Calculated properties

r2SCAN+rVV10 predicts that thorium nitride fluoride (ThNF) (space group R-3m) has a cell volume V (hexagonal axes) of 1115 Å³, a number of formula units Z of 24 and a volume per atom of 15.49 Å³.